Simulation summary

r2SCAN run on Y₂Ni₃Cu (space group P6₃/mmc, no. 194) finished: states at the Fermi level per eV per atom of its element (Y 4d) = 0.49, states at the Fermi level per eV per atom of its element (Ni 3d) = 0.33, states at the Fermi level per eV per atom of its element (Cu 3d) = 0.11
r²SCAN+rVV10 run on La₆Ge₂Bi₃Te (space group C2/m, no. 12) finished: states at the Fermi level per eV per atom of its element (La 5d) = 0.30, states at the Fermi level per eV per atom of its element (La 4f) = 0.086, states at the Fermi level per eV per atom of its element (Ge 4s) = 0.003, states at the Fermi level per eV per atom of its element (Ge 4p) = 0.95, states at the Fermi level per eV per atom of its element (Bi 6s) = 0.003, states at the Fermi level per eV per atom of its element (Bi 6p) = 0.45
r2SCAN run on Sc₂Hf₄In₃N₃ (space group C2/c, no. 15) finished: states at the Fermi level per eV per atom of its element (Sc 3d) = 0.37, states at the Fermi level per eV per atom of its element (Hf 5d) = 0.40, states at the Fermi level per eV per atom of its element (In 5s) = 0.025, states at the Fermi level per eV per atom of its element (In 5p) = 0.13, states at the Fermi level per eV per atom of its element (N 2p) = 0.030
r2SCAN run on Sc₄CoRh (space group C2/c, no. 15) finished: states at the Fermi level per eV per atom of its element (Sc 3d) = 0.63, states at the Fermi level per eV per atom of its element (Co 3d) = 0.22, states at the Fermi level per eV per atom of its element (Rh 4d) = 0.21
r2SCAN run on La₂Rh₄InSn₃ (space group P4̄m2, no. 115) finished: states at the Fermi level per eV per atom of its element (La 5d) = 0.89, states at the Fermi level per eV per atom of its element (La 4f) = 0.094, states at the Fermi level per eV per atom of its element (Rh 4d) = 0.57, states at the Fermi level per eV per atom of its element (In 5s) = 0.047, states at the Fermi level per eV per atom of its element (In 5p) = 0.56, states at the Fermi level per eV per atom of its element (Sn 5s) = 0.044
r2SCAN run on Y11In6Si4 (space group I4/mmm) finished: states at the Fermi level per eV per atom of its element (Y 4d) = 0.51, states at the Fermi level per eV per atom of its element (In 5s) = 0.023, states at the Fermi level per eV per atom of its element (In 5p) = 0.43, states at the Fermi level per eV per atom of its element (Si 3p) = 0.14
r2SCAN run on BaMg₉Rh₂ (space group I4₁/amd, no. 141) finished: states at the Fermi level per eV per atom of its element (Ba 5d) = 1.24, states at the Fermi level per eV per atom of its element (Rh 4d) = 0.43
r2SCAN run on Sc₄Pd₃Ga (space group R3̄m, no. 166) finished: states at the Fermi level per eV per atom of its element (Sc 3d) = 0.63, states at the Fermi level per eV per atom of its element (Pd 4d) = 0.19, states at the Fermi level per eV per atom of its element (Ga 4s) = 0.023, states at the Fermi level per eV per atom of its element (Ga 4p) = 0.26
r2SCAN run on Mg₃Ga₂ (space group R3̄c, no. 167) finished: states at the Fermi level per eV per atom of its element (Ga 4s) = 0.068, states at the Fermi level per eV per atom of its element (Ga 4p) = 0.54
r2SCAN run on Ba2Ni9B6 (space group R-3c) finished: states at the Fermi level per eV per atom of its element (Ba 5d) = 0.079, states at the Fermi level per eV per atom of its element (Ni 3d) = 0.42, states at the Fermi level per eV per atom of its element (B 2p) = 0.30
r2SCAN run on Au₁₁In₉ (space group C2/m, no. 12) finished: states at the Fermi level per eV per atom of its element (Au 5d) = 0.076, states at the Fermi level per eV per atom of its element (In 5s) = 0.11, states at the Fermi level per eV per atom of its element (In 5p) = 0.28
r2SCAN run on LaRhGa₂ (space group Cmmm, no. 65) finished: states at the Fermi level per eV per atom of its element (La 5d) = 0.69, states at the Fermi level per eV per atom of its element (La 4f) = 0.10, states at the Fermi level per eV per atom of its element (Rh 4d) = 0.55, states at the Fermi level per eV per atom of its element (Ga 4s) = 0.034, states at the Fermi level per eV per atom of its element (Ga 4p) = 0.58
r²SCAN+rVV10 run on BaPdAgSb₂ (space group P4/nmm, no. 129) finished: states at the Fermi level per eV per atom of its element (Ba 5d) = 0.39, states at the Fermi level per eV per atom of its element (Pd 4d) = 0.39, states at the Fermi level per eV per atom of its element (Ag 4d) = 0.065, states at the Fermi level per eV per atom of its element (Sb 5s) = 0.044, states at the Fermi level per eV per atom of its element (Sb 5p) = 0.47